Calculated properties

Formula & Space group & Theory & Result \\
\hline
GaAlSb2 & R-3m & PBEsol & unit cell volume (hexagonal axes, 12 atoms) 278.8 Å³ \\
Fe$_{3}$GaO$_{6}$ & R3 & PBEsol & unit cell volume (hexagonal axes) 292.4 Å³; number of atoms in the cell 30; volume per atom 9.748 Å³ \\
CHf$_{3}$N$_{2}$ & P$\bar{3}$m1 & PET-OMat-S (machine-learned potential) & unit cell volume 71.84 Å³; number of formula units Z 1 \\
C$_{4}$NbTa$_{2}$V & Pmm2 & r²SCAN+rVV10 & unit cell volume 85.40 Å³; number of atoms in the cell 8; volume per atom 10.68 Å³ \\
SrY2Sc2HfO6(O2)3 & Cm & r2SCAN & unit cell volume 443.5 Å³; number of atoms in the cell 36 \\
Ge$_{2}$STe & Cm & PBE & unit cell volume (8 atoms) 196.5 Å³ \\
Br$_{4}$InNaRb$_{2}$ & P2/m & r2SCAN & unit cell volume (Z = 1) 291.8 Å³; volume per atom 36.47 Å³ \\
Co$_{2}$Sc & Fd$\bar{3}$m & PBE & unit cell volume (Z = 8) 327.6 Å³ \\
As$_{4}$HgIn$_{4}$S & R3m & optB88-vdW & unit cell volume (hexagonal axes) 886.9 Å³; number of atoms in the cell 30 \\
GeO$_{4}$Si & Cmmm & MACE-MPA-0 (machine-learned potential) & unit cell volume (12 atoms) 106.4 Å³ \\
NaCl-type cesium fluoride & - & PBEsol & unit cell volume (Z = 4) 210.2 Å³ \\
GePdPtSi & Pmn2$_{1}$ & PET-OMat-S (machine-learned potential) & unit cell volume 127.7 Å³; number of formula units Z 2 \\
tetragonal ZnLiNO$_4$ & I-4, No. 82 & AM05 & unit cell volume (14 atoms) 148.9 Å³; volume per atom 10.63 Å³ \\
NbP & P63/mmc & PBE & unit cell volume 63.88 Å³; number of formula units Z 2; volume per atom 15.97 Å³ \\
Ir2Cu2Rh & C2/m & PET-OMat-S (machine-learned potential) & unit cell volume (10 atoms) 136.0 Å³ \\
SeSiTh & I4/mmm & PET-MAD-S 1.6 (machine-learned potential) & unit cell volume (12 atoms) 286.2 Å³ \\
Mg2ZnO3 & C2/m & BEEF-vdW & unit cell volume (24 atoms) 237.7 Å³ \\
B$_{5}$In$_{3}$N$_{8}$ & P3m1 & r²SCAN+D3(BJ) & unit cell volume (Z = 1) 181.7 Å³; volume per atom 11.36 Å³ \\
lanthanum scandate (LaScO$_{3}$) & P3m1 & SevenNet-l3i5+D3(BJ) (machine-learned potential) & unit cell volume 69.03 Å³; number of formula units Z 1; volume per atom 13.81 Å³ \\
AlB2-type VB2 & P6/mmm & LDA & unit cell volume (Z = 1) 22.54 Å³ \\
C$_{2}$Hf$_{3}$Sn$_{2}$Zr & P3m1 & r2SCAN & unit cell volume 140.1 Å³; number of formula units Z 1 \\
Fe9CoPd2 & P4/mmm & PET-OMat-S (machine-learned potential) & unit cell volume (Z = 1) 150.0 Å³; volume per atom 12.50 Å³ \\
Au$_{4}$Ga$_{3}$Sb$_{3}$ & P3m1 & HSE06 & unit cell volume 221.4 Å³; number of formula units Z 1; volume per atom 22.14 Å³ \\
zinc-blende GeSi & - & r²SCAN+rVV10 & unit cell volume 169.3 Å³; number of atoms in the cell 8 \\